Crystal; Space group; Case; Theory; Migration barrier for Mg by vacancies, by a learned potential [eV]; Migration barrier for Mg by vacancies in all three directions, by a learned potential [eV]
Rb2Mg3O4; Ibam; ion: Mg, by: vacancy; the learned potential PET-MAD (on structures that it relaxed and DFT didn't); 1.45; 3.60